We ran r²SCAN on orthorhombic Al5BO9 in Cmc2_1 and found that its E_above_hull is 0.0 meV atom⁻¹, its cohesive energy per atom is 6.51 eV per atom and its mass density is 2.94 g/cm^3. Experiment gives it a density of 2.92 g/cm³ (ceramic, 99% dense). When triclinic Br8Ge2MnTl in P-1 is calculated with r2SCAN+U+rVV10, the E_above_hull is 124 meV atom⁻¹, the mass density is 4.74 g/cm^3 and the energy of formation including the spin-orbit interaction is -0.695 eV per atom. We ran r2SCAN+rVV10 on Ba2Sb4SiS10 in P42/mbc and found that its E_above_hull is 0.0 meV atom⁻¹, its cohesive energy per atom is 4.00 eV per atom, its mass density is 4.24 g/cm^3 and its energy of formation including the spin-orbit interaction is -0.979 eV per atom. We ran r²SCAN on tetragonal Ba4O12TiZr3 in I4mm and found that its E_above_hull is 10 meV atom⁻¹, its cohesive energy per atom is 6.74 eV per atom and its mass density is 6.15 g/cm^3. When C2H3Cl3GaN in Pnma is calculated with r2SCAN+rVV10, the E_above_hull is 200 meV atom⁻¹, the cohesive energy per atom is 4.03 eV per atom and the mass density is 2.01 g/cm^3. When Sr2Eu(PO4)2 in R-3m is calculated with r²SCAN, the E_above_hull is 12 meV atom⁻¹, the cohesive energy per atom is 5.84 eV per atom and the mass density is 5.16 g/cm^3. When triclinic K2Sb2Se3Te in P1 is calculated with r2SCAN+rVV10, the E_above_hull is 18 meV atom⁻¹, the cohesive energy per atom is 3.00 eV per atom, the mass density is 4.18 g/cm^3 and the energy of formation including the spin-orbit interaction is -0.740 eV per atom. When monoclinic CsNdO12P4 in P2_1/c is calculated with r²SCAN (remark: 4f levels left out), the E_above_hull is 0.0 meV atom⁻¹ and the mass density is 3.83 g/cm^3. When Li10Se4S in R-3m is calculated with r²SCAN, the E_above_hull is 4 meV atom⁻¹, the cohesive energy per atom is 3.36 eV per atom and the mass density is 2.66 g/cm^3. We ran r²SCAN on cubic FeGaNbRu in F-43m and found that its E_above_hull is 98 meV atom⁻¹, its cohesive energy per atom is 5.37 eV per atom and its mass density is 9.62 g/cm^3. When monoclinic Cl3LiNaTl in P2_1/m is calculated with r2SCAN+rVV10, the E_above_hull is 46 meV atom⁻¹, the cohesive energy per atom is 3.29 eV per atom, the mass density is 3.75 g/cm^3 and the energy of formation including the spin-orbit interaction is -1.752 eV per atom. We ran r2SCAN+U on monoclinic Cs2F8Ni3 in C2/m and found that its E_above_hull is 50 meV atom⁻¹ and its mass density is 4.43 g/cm^3. When orthorhombic K2S2TeZr in Cmcm is calculated with r2SCAN+rVV10, the E_above_hull is 0.0 meV atom⁻¹, the cohesive energy per atom is 4.33 eV per atom, the mass density is 3.26 g/cm^3 and the energy of formation including the spin-orbit interaction is -1.578 eV per atom. When triclinic C16H11NO2 in P-1 is calculated with r2SCAN+rVV10, the E_above_hull is 211 meV atom⁻¹, the cohesive energy per atom is 5.41 eV per atom and the mass density is 1.44 g/cm^3. We ran r2SCAN+rVV10 on monoclinic C10H16N4O5 in C2/c and found that its E_above_hull is 143 meV atom⁻¹, its cohesive energy per atom is 4.66 eV per atom and its mass density is 1.46 g/cm^3. When Sr2WMoO6 in P21/c is calculated with r2SCAN+U, the E_above_hull is 0.0 meV atom⁻¹ and the mass density is 7.05 g/cm^3. We ran r2SCAN+rVV10 on triclinic C18H20N4O4 in P1 and found that its E_above_hull is 228 meV atom⁻¹, its cohesive energy per atom is 4.88 eV per atom and its mass density is 1.47 g/cm^3. We ran r2SCAN+rVV10 on CsKHfS3 in C2/c and found that its E_above_hull is 21 meV atom⁻¹, its cohesive energy per atom is 4.67 eV per atom, its mass density is 4.04 g/cm^3 and its energy of formation including the spin-orbit interaction is -1.737 eV per atom. When triclinic Cu2IrNiO6 in P1 is calculated with r2SCAN+U, the E_above_hull is 104 meV atom⁻¹, the mass density is 7.70 g/cm^3 and the energy of formation including the spin-orbit interaction is -0.831 eV per atom. When monoclinic AlBaBrCl4 in C2/m is calculated with r2SCAN+rVV10, the E_above_hull is 93 meV atom⁻¹, the cohesive energy per atom is 3.99 eV per atom and the mass density is 2.65 g/cm^3. When orthorhombic CsF5Ge in Imma is calculated with r²SCAN, the E_above_hull is 28 meV atom⁻¹, the cohesive energy per atom is 4.14 eV per atom and the mass density is 3.91 g/cm^3. We ran r²SCAN on PrSb5O12 in R-3m (remark: 4f levels left out) and found that its E_above_hull is 0.0 meV atom⁻¹, its mass density is 6.20 g/cm^3 and its energy of formation including the spin-orbit interaction is -1.847 eV per atom. We ran r²SCAN on xenotime YPO4 in I41/amd and found that its E_above_hull is 0.0 meV atom⁻¹, its cohesive energy per atom is 6.45 eV per atom and its mass density is 4.25 g/cm^3. Experimentally, YPO4 (I41/amd) has a density of 4.25 g/cm³ (xenotime). When C10H22Cl4Se2Sn in C2/c is calculated with r2SCAN+rVV10, the E_above_hull is 32 meV atom⁻¹, the cohesive energy per atom is 3.96 eV per atom, the mass density is 2.13 g/cm^3 and the energy of formation including the spin-orbit interaction is -0.301 eV per atom. When triclinic KNp3O9 in P1 is calculated with r2SCAN+U, the E_above_hull is 55 meV atom⁻¹ and the mass density is 6.38 g/cm^3. When rhombohedral Cr2MnSe6Ti in R3 is calculated with r²SCAN, the E_above_hull is 94 meV atom⁻¹, the cohesive energy per atom is 3.93 eV per atom and the mass density is 5.41 g/cm^3. When orthorhombic AsCoO4 in Imma is calculated with r2SCAN+U, the E_above_hull is 86 meV atom⁻¹ and the mass density is 5.26 g/cm^3. When monoclinic Br6GePbRb2 in P2_1/c is calculated with r2SCAN+rVV10, the E_above_hull is 27 meV atom⁻¹, the cohesive energy per atom is 3.07 eV per atom, the mass density is 4.48 g/cm^3 and the energy of formation including the spin-orbit interaction is -1.271 eV per atom. When monoclinic Pr2(HPO3)3·H2O in P2_1/c is calculated with r²SCAN (remark: 4f levels left out), the E_above_hull is 29 meV atom⁻¹ and the mass density is 3.71 g/cm^3. When monoclinic C16H16ClNO3S in P2_1 is calculated with r2SCAN+rVV10, the E_above_hull is 238 meV atom⁻¹, the cohesive energy per atom is 4.87 eV per atom and the mass density is 1.48 g/cm^3. We ran r2SCAN+rVV10 on CdZn4Te4Se in Imm2 and found that its E_above_hull is 13 meV atom⁻¹, its cohesive energy per atom is 2.65 eV per atom, its mass density is 5.69 g/cm^3 and its energy of formation including the spin-orbit interaction is -0.569 eV per atom. We ran r2SCAN+U on triclinic CrLa2LiO6 in P-1 and found that its E_above_hull is 0.0 meV atom⁻¹ and its mass density is 5.17 g/cm^3.